Calculated properties

Within r²SCAN with HSE06 band edges, cubic barium strontium fluoride (BaSr₃F₈) (space group Pm-3m) (remark: only lower bounds) is found to have a p-type limit of E_F − E_V of 0.06 eV and an n-type doping limit below the CBM of 0.33 eV.